With r2SCAN+rVV10 shifted to the HSE06 gap, we obtain for C26H12N4S2 (P-1, triclinic) a principal refractive index at 589 nm (axis inclined 49° to c) of 4.45, a refractive index for 589 nm light polarised at an angle of 29° to the a-axis of 1.46 and a RI at 589 nm (vibration direction 34° from b) of 2.19.

Calculations on BaPdCl5 (Immm, orthorhombic) with r2SCAN+rVV10 shifted to the HSE06 gap yield an index of refraction along a at a wavelength of 589 nm of 0.16, an index of refraction along b at a wavelength of 589 nm of 2.41 and a refractive index along the c axis at 589 nm of 2.24.

Calculations on K2AgPbF8 (P-1, triclinic) with r2SCAN shifted to the HSE06 gap yield a RI at 589 nm (vibration direction 45° from b) of 1.46, a principal refractive index at 589 nm (axis inclined 20° to c) of 1.56 and a RI at 589 nm (vibration direction 47° from b) of 1.61.

With r2SCAN+rVV10 shifted to the HSE06 gap, we obtain for Ag2PbZrCl8 (P-1, triclinic) a RI at 589 nm (vibration direction 24° from b) of 1.98, a principal refractive index at 589 nm (axis inclined 25° to c) of 2.12 and a refractive index for 589 nm light polarised at an angle of 37° to the a-axis of 2.14.

Calculations on Ga4SnS7 (Pc) with r2SCAN shifted to the HSE06 gap yield an index of refraction along b at a wavelength of 589 nm of 2.48, a refractive index for 589 nm light polarised at an angle of 4° to the a-axis of 2.50 and a RI at 589 nm (close to the ab-plane normal) of 2.57.

With r2SCAN shifted to the HSE06 gap, we obtain for La4Ti3O12 (P-1) a RI at 589 nm (vibration direction 39° from b) of 2.24, a refractive index for 589 nm light polarised at an angle of 12° to the a-axis of 2.28 and a principal refractive index at 589 nm (axis inclined 38° to c) of 2.32.

With r2SCAN+rVV10 shifted to the HSE06 gap, we obtain for LiBa2CuAs2 (P-6m2, hexagonal) a n(E ⊥ c) at 589 nm of 4.35 and a refractive index along the c axis at 589 nm of 3.81.

Calculations on SrFeRuO6 (P312, trigonal) with r2SCAN+U shifted to the HSE06 gap yield a n(E ⊥ c) at 589 nm of 3.14 and a refractive index along the c axis at 589 nm of 2.58.